Simulation summary

We ran DFT-r2SCAN on BaPuF6 [Fm-3m] and found that its magnetization M is 0.50 μB per atom.